First-principles data

Compound	Symmetry	Theory	Result
Ca2Ni5O12	P-1	r²SCAN+U	cell volume V (19 atoms) 213.0 Å³
cesium rubidium tin iodide CsRbSn₂I₆	P2₁/m	r²SCAN+rVV10	unit cell volume (20 atoms) 887.0 Å³
Au-Cu compound AuCu₃	R3̄m	PET-OMat-S (machine-learned potential)	volume of the unit cell (hexagonal axes) 164.5 Å³; number of atoms in the cell 12
Ti-Re-In compound Ti₄₇ReIn₁₆	Cm	r2SCAN	unit cell volume (Z = 2) 2333 Å³
La-Pt compound LaPt	Cmcm	PBEsol	cell volume V 194.5 Å³; number of atoms in the cell 8
hafnium phosphide HfP	P6₃/mmc	CHGNet 0.3.0 (machine-learned potential)	conventional cell volume (Z = 2) 72.20 Å³
In	I4/mmm	WC	unit-cell volume (2 atoms) 52.20 Å³; volume per atom 26.10 Å³
As₆BaGe₇P₆	P1̄	SevenNet-l3i5 (machine-learned potential)	unit-cell volume (20 atoms) 479.1 Å³; volume per atom 23.95 Å³
Li-Mg-Cu-Al compound Li₃Mg₂Cu₂Al	I4̄m2	r2SCAN	conventional cell volume (16 atoms) 255.8 Å³
Tl3I2Br	P-6m2	PBE	cell volume V 257.6 Å³; number of atoms in the cell 6
Mg-Pt-Zn compound Mg₂Pt₃Zn₃	Amm2	PBEsol	unit cell volume 242.5 Å³; number of atoms in the cell 16
bct Si	I4/mmm	PBEsol	unit cell volume (8 atoms) 169.4 Å³
SiGe5P8	Pm	PET-OMat-S (machine-learned potential)	volume of the unit cell 325.6 Å³; number of atoms in the cell 14
AgCuTeO	P4/nmm	MACE-MPA-0 (machine-learned potential)	cell volume V 160.3 Å³; number of atoms in the cell 8; volume per atom 20.03 Å³
K2MoO2S2	C2/c	PBEsol	unit cell volume 640.9 Å³; number of atoms in the cell 28; volume per atom 22.89 Å³
ScZrSe2	Imm2	r2SCAN	conventional cell volume (8 atoms) 162.9 Å³